Within HSE06, the zirconium-scandium pair (Zr_Hf–Sc_Hf) in o-hafnium oxide (space group Pca21, No. 29) is found to have a (+1/0) CTL above the VBM of 0.46 eV, a (+1/0) CTL below the CBM of 5.62 eV, a (0/−1) CTL above the VBM of 0.70 eV and a (0/−1) CTL below the CBM of 5.38 eV.

Within HSE06, a fluorine-on-sulfur substitution in Ba6Te3SeS2 (space group C2/m, No. 12) is found to have a (+1/0) CTL above the VBM of 2.31 eV and a (+1/0) CTL below the CBM of 0.04 eV.

Within HSE06, Fe on Cu's site in Cu2CdGeTeS3 (space group Cm) is found to have a (+1/0) CTL above the VBM of 1.15 eV and a (+1/0) CTL below the CBM of 0.05 eV.

Within r2SCAN with HSE06 band edges, a bromine-on-selenium substitution in PtSnSe (platinum tin selenide) (space group Pca21, No. 29) (remark: further charges may be stable) is found to have a (+1/0) CTL above the VBM of 0.64 eV and a (+1/0) CTL below the CBM of 0.00 eV.

Ga on As's site next to a vacancy of As in zinc-blende GaAs (space group F-43m) was studied in r2SCAN (remark: Ga_As–v_As can rearrange into a lower defect), where its (+2/+1) CTL above the VBM equals -0.11 eV, its (+1/0) CTL above the VBM equals 0.20 eV and its (0/−1) CTL above the VBM equals 0.32 eV.

Within r2SCAN with HSE06 band edges, a magnesium-on-gallium substitution in gallium nitride (GaN) is found to have a (0/−1) CTL above the VBM of 0.14 eV and a (0/−1) CTL below the CBM of 3.06 eV. When GaN (P63mc) is measured, the defect level above the valence band is 170 meV (for Mg, acceptor, approximate) and the defect level below the conduction band is 0.597 eV (for Mg, trap from generic Mg-related defect, not the shallow acceptor).

A fluorine-on-tellurium substitution in InGeTe3 (space group R-3, No. 148) was studied in HSE06, where its (+1/−1) CTL above the VBM equals 0.83 eV and its (+1/−1) CTL below the CBM equals 0.32 eV.

Within HSE06, a zirconium-on-antimony substitution in antimony telluride (Sb2Te3) (space group C2/m, No. 12) (crystallographic site 4i, (x, y, z) = (0.24, 0, 0.68)) is found to have a (+1/0) CTL above the VBM of 0.52 eV and a (+1/0) CTL below the CBM of 0.00 eV.

An oxygen-on-sulfur substitution in Bi3In4S10 (bismuth indium sulfide) (space group P-1, No. 2) (crystallographic site 2i, (x, y, z) = (0.38, 0.38, 0.48)) was studied in r2SCAN with HSE06 band edges (remark: further charges may be stable), where its (+1/0) CTL above the VBM equals 0.12 eV, its (+1/0) CTL below the CBM equals 1.46 eV, its (0/−2) CTL above the VBM equals 1.41 eV and its (0/−2) CTL below the CBM equals 0.17 eV.

Ba vacancy in BaSr4Au2O8 (space group I4/mmm) was studied in DD-RSH-CAM (remark: further charges may be stable), where its (0/−2) CTL above the VBM equals 1.34 eV and its (0/−2) CTL below the CBM equals 3.06 eV.

Within HSE06, a carbon-on-arsenic substitution in Ca2MgAs2 (calcium magnesium arsenide) (space group Cmc21, No. 36) (4a site at (0, 0.18, 0.75)) (remark: further charges may be stable) is found to have a (0/−1) CTL above the VBM of 0.53 eV and a (0/−1) CTL below the CBM of 1.37 eV.

Within HSE06, a sulfur-on-nitrogen substitution in Hf2ON2 (space group I4/mmm, No. 139) is found to have a (+1/−1) CTL above the VBM of 2.67 eV and a (+1/−1) CTL below the CBM of 0.36 eV.

Within r2SCAN, an oxygen-on-nitrogen substitution in aluminum nitride (AlN) is found to have a (+1/−1) CTL above the VBM of 4.61 eV.

Within HSE06, a native potassium interstitial in antifluorite potassium telluride is found to have a (+1/0) CTL above the VBM of 2.85 eV and a (+1/0) CTL below the CBM of 0.14 eV.

A nitrogen-on-sulfur substitution in iridium disulfide (IrS2) (space group Pnma, No. 62) (Wyck. 4c, x/a = 0.26, y/b = 0.25, z/c = 0.68) was studied in r2SCAN with HSE06 band edges, where its (0/−1) CTL above the VBM equals 0.05 eV and its (0/−1) CTL below the CBM equals 1.08 eV.

A carbon vacancy in rhombohedral aluminum carbide (Wyck. 6c, x/a = 0, y/b = 0, z/c = 0.22) was studied in r2SCAN with HSE06 band edges (remark: further charges may be stable), where its (+2/+1) CTL above the VBM equals 1.57 eV, its (+2/+1) CTL below the CBM equals 0.59 eV, its (+1/0) CTL above the VBM equals 1.95 eV and its (+1/0) CTL below the CBM equals 0.20 eV.